* Cu2MgSnSe4 (P-42m): r²SCAN interband ε2 (3 eV) 3.1, interband ε2 (5 eV) 6.6